DFT results

PBEsol+DMFT predicts that MgCo2In in Fm-3m has a γ_el of 8.660 mJ/(mol K²). r2SCAN predicts that AuSn4 alloyed with Zn at 3 of 16 Sn positions (remark: it fails the test of stability) has a volume change relative to the constituent elements of 3.50 %, a ΔH_f of -0.0642 eV/atom and an E(compound) − E(competing phases) of 0.0488 eV/atom. r2SCAN predicts that YGa2Sn in P4/mmm has a formation energy relative to the convex hull of 97 meV per atom, a cohesive energy (E_coh) of 3.75 eV per atom, a N(E_F) of 0.47 per eV per atom, a band value of the electronic specific heat coefficient of 4.44 mJ/(mol K²), a density of 6.73 g/cm³ and a DFT+SOC formation energy of -0.483 eV per atom. PBEsol+DMFT predicts that IrCo2CuGa4 in R-3m has a γ_el of 13.056 mJ/(mol K²). r2SCAN predicts that HfTiPd in P4/mmm has a formation energy relative to the convex hull of 17 meV per atom, a cohesive energy (E_coh) of 5.52 eV per atom, a N(E_F) of 0.64 per eV per atom, a band value of the electronic specific heat coefficient of 4.53 mJ/(mol K²), a density of 10.44 g/cm³ and a DFT+SOC formation energy of -0.468 eV per atom. r2SCAN predicts that Ga4As3P in Cm has an isotropically averaged linear thermal expansion coefficient (TEC) at room temperature of 5.522 ×10⁻⁶ K⁻¹, a mean Gruneisen parameter ⟨γ⟩ (300 K) of 0.735, a C_P(T = 300 K) of 183.36 J/(mol K) and a S(298.15 K) of 245.12 J/(mol K). r2SCAN predicts that Ba2PaNpO6 in Fm-3m has a formation energy relative to the convex hull of 48 meV per atom, a cohesive energy (E_coh) of 6.61 eV per atom, a N(E_F) of 0.82 per eV per atom, a band value of the electronic specific heat coefficient of 19.4 mJ/(mol K²), a density of 7.84 g/cm³ and a DFT+SOC formation energy of -3.425 eV per atom. r²SCAN+U gives ramsdellite MnO2 in Pnma a C_v(50 K) of 2.7 J/(mol K), a C_v(100 K) of 12.3 J/(mol K), a C_v(200 K) of 35.4 J/(mol K), a C_v(298 K) of 50.7 J/(mol K), a C_v(600 K) of 67.2 J/(mol K) and a C_v(1000 K) of 72.0 J/(mol K). Experiment gives MnO2 (rutile, P42/mnm) a heat capacity of 54.02 J/(mol K) (298 K). PBEsol+DMFT predicts that W2V2STe7 in P3m1 (-2% biaxial strain in the (0001) plane) has a γ_el of 40.57 mJ/(mol K²). a learned potential, harmonic, on a structure that the potential relaxed and DFT didn't gives ZrNi4Pt in F-43m an upper-to-lower edge frequency ratio of the lowest phonon band gap (machine-learning potential, 1 if no gap) of 1.13, a MLIP zero-point energy E_ZPE of 34.9 meV per atom and a vibrational entropy at 298 K by a learned potential of 184.2 J/(mol K). PET-OMAD-S (machine-learned potential) predicts that SrZn2As2 in P-3m1 has a min. optical phonon freq. at Γ (imag. as negative) of 68.67 1/cm, an isotropically averaged linear thermal expansion coefficient (TEC) at room temperature of 15.71 ×10⁻⁶ K⁻¹, a linear thermal expansivity normal to the c-axis at room temperature of 14.64 ×10⁻⁶ K⁻¹, a CTE ∥ c at room temperature of 17.85 ×10⁻⁶ K⁻¹, a mean Gruneisen parameter ⟨γ⟩ (300 K) of 1.487 and a C_P(T = 300 K) of 122.35 J/(mol K). r²SCAN+rVV10 predicts that Sr2SiTe2Se2 in P21/m has a S_vib at 50 K of 55.3 J/(mol K), a S_vib at 100 K of 129.5 J/(mol K), a S_vib at 200 K of 228.9 J/(mol K), a S_vib at 298 K of 293.3 J/(mol K), a S_vib at 600 K of 411.6 J/(mol K) and a S_vib at 1000 K of 499.8 J/(mol K). r²SCAN+U predicts that Sr2La2Cu3FeO10 in Pbam has a formation energy relative to the convex hull of 0.0 meV per atom, a N(E_F) of 0.13 per eV per atom, a band value of the electronic specific heat coefficient of 5.6 mJ/(mol K²) and a density of 6.35 g/cm³. PBEsol+DMFT gives Co3Ag4Cu in P2/m (+0.5% biaxial strain in the (001) plane) a γ_el of 233.44 mJ/(mol K²). r2SCAN gives TiRuIrAl in F-43m a S_vib at 50 K of 4.4 J/(mol K), a S_vib at 100 K of 23.6 J/(mol K), a S_vib at 200 K of 67.2 J/(mol K), a S_vib at 298 K of 100.8 J/(mol K), a S_vib at 600 K of 166.0 J/(mol K) and a S_vib at 1000 K of 216.0 J/(mol K). r²SCAN+rVV10, harmonic gives HgIn2GeAs4 in I-42m a band-edge frequency ratio f_upper/f_lower of the first phononic bandgap calculated with r2SCAN (1 if no gap exists) of 1.07, a ZPVE (r²SCAN) of 27.5 meV per atom and a vibrational entropy S_vib at 298 K (r2SCAN) of 313.6 J/(mol K). r2SCAN gives La2NiPt4Sb3 in P-4m2 a formation energy relative to the convex hull of 52 meV per atom, a cohesive energy (E_coh) of 5.18 eV per atom, a N(E_F) of 0.49 per eV per atom, a band value of the electronic specific heat coefficient of 11.6 mJ/(mol K²), a density of 11.38 g/cm³ and a DFT+SOC formation energy of -0.867 eV per atom. PBEsol+DMFT predicts that Sc2RuIn in P4/mmm has a γ_el of 2.992 mJ/(mol K²). r2SCAN gives Pd2NbAl in P4/mmm a formation energy relative to the convex hull of 13 meV per atom, a cohesive energy (E_coh) of 5.18 eV per atom, a N(E_F) of 0.58 per eV per atom, a band value of the electronic specific heat coefficient of 5.48 mJ/(mol K²) and a density of 9.15 g/cm³. r2SCAN predicts that CaMg9Ag2 in I41/amd has a formation energy relative to the convex hull of 24 meV per atom, a cohesive energy (E_coh) of 2.03 eV per atom, a N(E_F) of 0.46 per eV per atom, a band value of the electronic specific heat coefficient of 12.8 mJ/(mol K²) and a density of 2.87 g/cm³. r2SCAN gives Ca3CuAg2 in Pnma a formation energy relative to the convex hull of 17 meV per atom, a cohesive energy (E_coh) of 2.87 eV per atom, a N(E_F) of 0.38 per eV per atom, a band value of the electronic specific heat coefficient of 5.46 mJ/(mol K²) and a density of 4.24 g/cm³. PBEsol+DMFT predicts that Ag2NiSiTe4 in I-42m has a γ_el of 21.904 mJ/(mol K²). r²SCAN+rVV10 gives MnInSn2Se4 in P2/m a formation energy relative to the convex hull of 98 meV per atom, a cohesive energy (E_coh) of 3.52 eV per atom, a N(E_F) of 0.24 per eV per atom, a band value of the electronic specific heat coefficient of 4.48 mJ/(mol K²), a density of 6.12 g/cm³ and a DFT+SOC formation energy of -0.530 eV per atom. r²SCAN, harmonic predicts that K3Pb5ThF17 in Pm (element: F) has a band-edge frequency ratio f_upper/f_lower of the first phononic bandgap calculated with r2SCAN (1 if no gap exists) of 1.13, a ZPVE (r²SCAN) of 33.4 meV per atom, a vibrational entropy S_vib at 298 K (r2SCAN) of 887 J/(mol K), a mean vibrational frequency of the fluorine atoms calculated with r2SCAN of 221 1/cm, a ⟨F⟩_F (r²SCAN) of 63 N/m and a single-axis r.m.s. atomic displacement √⟨u²⟩ of F at T = 0 K (r2SCAN meta-GGA) of 0.0707 Å.